First-principles data

Formula  Space group  Theory  Result
intermetallic Ta3WMo8  Immm  r2SCAN  unscreened plasma energy of free electrons 6.41 eV; least unscreened plasma energy over polarisations 6.18 eV; lowest plasmon 10.83 eV; plasmonic quality −ε1/ε2 at 633 nm 0.02; sunlight absorbed by an opaque piece 35 %; daylight through a 10 nm film 17 %
Pd7AgSb2  I4/mmm  r2SCAN  unscreened plasma energy of free electrons 5.02 eV; least unscreened plasma energy over polarisations 4.59 eV; plasmonic quality −ε1/ε2 at 633 nm 0.40; sunlight absorbed by an opaque piece 35 %; daylight through a 10 nm film 29 %; width of hyperbolic range 0.00 eV
intermetallic Ti5ZnBi3  P63/mcm  r2SCAN  unscreened plasma energy of free electrons 2.27 eV; lowest plasmon 17.05 eV; sunlight absorbed by an opaque piece 47 %; daylight through a 10 nm film 29 %; width of hyperbolic range 0.00 eV; mean interband ε2 from 800 to 2500 nm 38
Sr3PtIn3Ge2 (strontium platinum indium germanide)  P-62m  r2SCAN  unscreened plasma energy of free electrons 2.82 eV; least unscreened plasma energy over polarisations 2.45 eV; lowest plasmon 12.27 eV; plasmonic quality −ε1/ε2 at 633 nm 0.06; sunlight absorbed by an opaque piece 46 %; daylight through a 10 nm film 22 %
Au4La2GeSi3  P-4m2  r2SCAN  unscreened plasma energy of free electrons 4.39 eV; least unscreened plasma energy over polarisations 3.20 eV; lowest plasmon 13.25 eV; sunlight absorbed by an opaque piece 42 %; daylight through a 10 nm film 21 %; width of hyperbolic range 0.00 eV
Mg5Rh6Sb (magnesium rhodium antimonide)  Immm  r2SCAN  unscreened plasma energy of free electrons 4.88 eV; least unscreened plasma energy over polarisations 4.72 eV; lowest plasmon 17.16 eV; plasmonic quality −ε1/ε2 at 633 nm 0.26; sunlight absorbed by an opaque piece 40 %; daylight through a 10 nm film 29 %
Nb2W3  I4/mmm  r2SCAN  unscreened plasma energy of free electrons 7.14 eV; least unscreened plasma energy over polarisations 6.40 eV; lowest plasmon 14.87 eV; plasmonic quality −ε1/ε2 at 633 nm 0.12; sunlight absorbed by an opaque piece 35 %; daylight through a 10 nm film 19 %
intermetallic ZrRuSn  P4/nmm  r2SCAN  unscreened plasma energy of free electrons 3.09 eV; least unscreened plasma energy over polarisations 2.91 eV; lowest plasmon 16.03 eV; sunlight absorbed by an opaque piece 52 %; daylight through a 10 nm film 21 %; width of hyperbolic range 0.00 eV